We ran EAM (force field) on orthorhombic Ag1 Pd1 (space group Pmmn) and found that its unit cell volume is 63.08 Å³ and its number of formula units Z is 2.

When tetragonal Al1 Ca1 Zn3 (space group I4mm) is calculated with DFT (PBEsol), the unit cell volume is 186.8 Å³, the number of formula units Z is 2 and the volume per atom is 18.68 Å³.

When cubic Bi2 O7 Tc2 (space group Fd-3m) is calculated with r2SCAN+rVV10, the unit cell volume is 1129 Å³, the number of formula units Z is 8 and the volume per atom is 12.83 Å³.

We ran DFT (PBE) on orthorhombic Ge1 O3 Sr1 (space group P212121) and found that its unit cell volume (20 atoms) is 312.0 Å³ and its volume per atom is 15.60 Å³.

We ran r2SCAN meta-GGA on D019 Co3Pt and found that its unit cell volume is 96.00 Å³ and its number of formula units Z is 2.

We ran DFT (PBE) on rhombohedral Ga1 In2 O6 Sc1 (space group R3) and found that its unit cell volume (hexagonal axes, 30 atoms) is 361.6 Å³.

When tetragonal Ca1 N2 Sn1 (space group P4/nmm) is calculated with MACE-MPA-0 (machine-learned potential), the unit cell volume is 127.1 Å³ and the number of formula units Z is 2.

We ran r2SCAN+rVV10 on rhombohedral Cl6 Na2 Pb1 Sr1 (space group R3) and found that its unit cell volume (hexagonal axes) is 834.0 Å³ and its number of atoms in the cell is 30.

When orthorhombic C4H8O8V (space group Aea2) is calculated with r2SCAN+U+rVV10, the unit cell volume is 793.8 Å³ and the number of formula units Z is 4.

We ran PBEsol+U on rutile-type NiF2 (remark: not the ground state) and found that its unit cell volume is 67.10 Å³, its number of formula units Z is 2 and its volume per atom is 11.18 Å³.

We ran r2SCAN+rVV10 on rhombohedral I2 O1 Th1 (space group R3m) and found that its unit cell volume (hexagonal axes) is 345.5 Å³, its number of formula units Z is 3 and its volume per atom is 28.79 Å³.

We ran r2SCANh on rhombohedral Al1 Cd3 O6 Sc1 (space group R3m) and found that its unit cell volume (hexagonal axes, 33 atoms) is 436.8 Å³ and its volume per atom is 13.24 Å³.